According to r2SCAN, RbPd2Sb2 [I4/mmm] has a unit-cell volume (10 atoms) of 280.1 Å³.

According to PBEsol, C2SiTi [P3m1, trigonal] has a unit cell volume of 185.9 Å³, a number of formula units Z of 4 and a volume per atom of 11.62 Å³.

According to MACE-MPA-0 (machine-learned potential), HfZr2O6 [Immm] has a cell volume (18 atoms) of 202.6 Å³.

According to MACE-MPA-0 (machine-learned potential), CoPdSi2 [P2_1/m, monoclinic] has a volume of the conventional unit cell of 105.1 Å³ and a number of formula units Z of 2.

According to MACE-MPA-0+D3(BJ) (machine-learned potential), ordered Ba0.5Sr0.5LuSe3 [Cm, monoclinic] has a volume of the conventional unit cell of 595.7 Å³ and a number of atoms in the cell of 20.

According to r2SCAN, AuO [P4_2/mmc, tetragonal] has a unit cell volume (Z = 2) of 60.56 Å³.

At the HSE06 level, Cs2HKO8Se2 [C2/m, monoclinic] shows a unit-cell volume (28 atoms) of 537.0 Å³.

According to HSE06, La8O48Sb8SiTi7 [P312, trigonal] has a conventional cell volume of 965.5 Å³, a number of formula units Z of 1 and a volume per atom of 13.41 Å³.

According to r2SCAN, Li2MnN2 [Ibam, orthorhombic] has a conventional cell volume of 200.2 Å³ and a number of atoms in the cell of 20.

At the PET-MAD-S 1.6 (machine-learned potential) level, Cs2PbF6 [Fm-3m] shows a cell volume V of 802.2 Å³ and a number of atoms in the cell of 36.

According to SevenNet-l3i5+D3(BJ) (machine-learned potential), B3 BeS has a conventional cell volume (Z = 4) of 111.5 Å³.

According to PBEsol, alpha-GeTe [R3m, rhombohedral] has a cell volume (hexagonal axes, 6 atoms) of 156.2 Å³ and a volume per atom of 26.04 Å³.